Computed values

## α-W2HfO8, conduction electrons
r2SCAN+SOC results
remark: The electrons are so heavy that they may hop rather than move in bands, which the calculation assumes
S at carrier concentration 1e+18 cm⁻³ and T = 900 K: -779 μV K⁻¹
S at carrier concentration 1e+19 cm⁻³ and T = 900 K: -580 μV K⁻¹
S at carrier concentration 1e+20 cm⁻³ and T = 900 K: -381 μV K⁻¹
S at carrier concentration 1e+21 cm⁻³ and T = 900 K: -177 μV K⁻¹

## Sr2TiRuO6 (P4/mmm)
DFT (r2SCAN) results
shear elastic modulus: 110 GPa
Young's modulus E: 278 GPa
transverse contraction ratio: 0.26
density ρ: 5.80 g/cm³
bulk modulus of elasticity: 192 GPa
universal anisotropy index (5G_V/GR + KV/KR − 6): 0.15

## NbEuBa2O6 (C2/c)
DFT (r2SCAN) results
effective density of states in the valence band at room temperature: 2.2e+20 cm^-3
splitting between the top valence band and the next same-spin band: 0.00 eV
E_VBM − E_VBM(opposite spin): 0.72 eV

## Pt3Ca2O8 (R-3m), point defect V_Ca, atomic chemical potentials pinned by the products of host decomposition
r2SCAN with HSE06 band edges results
E_f(q = -2, EF = E_VBM): 5.40 eV

## Pt5Pu (F-43m)
DFT (r2SCAN) results
total magnetic moment per atom: 0.00 Bohr magnetons per atom

## Ge3Ir2Te3 (R-3)
DFT (r2SCAN) results
calculated bandgap: 0.86 eV

## TiGe2O6 (C2/c), Al on Ge's site
r2SCAN with HSE06 band edges results
zero-phonon transition energy for electron capture by the q = 0 defect: 3.50 eV
dFC (electron capture, initial charge state 0): 1.42 eV
average vibrational quantum for electron capture by a centre of charge 0: 58 meV
lower limit of the Huang-Rhys parameter for electron capture at q = 0: 24.5
classical electron capture barrier for charge state 0: 0.77 eV
PL peak position for radiative electron capture by the 0 charge state: 2.09 eV

## Ga5ZnO8 (F-43m)
DFT (r2SCAN) results
imaginary part of the interband dielectric function at 3 eV: 0.29
imaginary part of the interband dielectric function at 5 eV: 0.14

## Ga6CuPd2 (P-3m1)
DFT (r2SCAN) results
hyperbolic window width: 0.00 eV
interband ε2 averaged over 800–2500 nm: 42

## Sc2Ir2Ga3 (C2/m)
DFT (r2SCAN) results
volume per atom: 17.0 A^3/atom

## Ga2IBr (C2/m), -2.4% biaxial strain in the (001) plane, other dimensions held
r2SCAN+D3(BJ) results
strain-induced change in total energy: 8.346 meV/atom
mean biaxial stress (tension positive): -1.591 GPa

## GeS2O8 (C2/c)
r2SCAN+rVV10 results
pressure coefficient dω/dp of the highest optical phonon: 1.4 cm-1/GPa
Grueneisen coefficient of the highest-lying vibrational mode: 0.01
minimum mode Grüneisen parameter for frequencies at or above 50 cm-1: -0.05
bulk modulus: 12 GPa